When tetragonal CaZnIn (I4/mmm) is calculated with DFT-r2SCAN, the volume of the conventional unit cell is 299.5 Å³ and the number of formula units Z is 4.
When monoclinic SnHgZn3S3Te2 (Cm) is calculated with MACE-MPA-0+D3(BJ) (machine-learned potential), the cell volume is 511.6 Å³ and the number of formula units Z is 2.